formula, symmetry, theory, result
CGe2Si4, Cm, PET-OMAD-S (machine-learned potential), cell volume V 487.2 Å³; number of formula units Z 4; volume per atom 17.40 Å³
O6RuSr2Zr, P4/mmm, PBEsol, unit cell volume (Z = 1) 130.6 Å³
AsO4Sb, I4_1/a, rev-vdW-DF2, unit-cell volume (24 atoms) 295.2 Å³
chalcopyrite AgInSe2, -, PET-OMAD-S (machine-learned potential), cell volume 436.9 Å³; number of formula units Z 4; volume per atom 27.31 Å³
orthorhombic B2Os, -, revPBE, cell volume 55.98 Å³; number of atoms in the cell 6
AlCl3, C2/m, r2SCAN+rVV10, unit-cell volume (Z = 4) 352.8 Å³; volume per atom 22.05 Å³
hexagonal O3Y2, P-3m1, SevenNet-0 (machine-learned potential), cell volume V 69.58 Å³; number of formula units Z 1
BaO11Ta4, P6_322, r2SCAN, volume of the unit cell (32 atoms) 430.7 Å³; volume per atom 13.46 Å³